Q: What does vdW-DF-cx give for the Y-Ni-Al compound YNiAl (space group P$\bar{6}$2m, no. 189)?
A: The unit cell volume is 159.7 Å³, the number of atoms in the cell is 9 and the volume per atom is 17.74 Å³.

Q: What does DFT (r2SCAN) give for HfAl$_{4}$Si$_{2}$C$_{6}$ (space group P$\bar{3}$m1, no. 164)?
A: The unit cell volume (13 atoms) is 146.6 Å³.

Task: estimate the DFT (r2SCAN) result for RbNaTlGaF$_{6}$ (space group F$\bar{4}$3m, no. 216).
Answer: unit cell volume 590.8 Å³ and number of atoms in the cell 40

Q: What does DFT (LDA) give for the Mg-Pb compound Mg$_{2}$Pb (space group Fm$\bar{3}$m, no. 225)?
A: The unit cell volume (Z = 4) is 313.4 Å³ and the volume per atom is 26.12 Å³.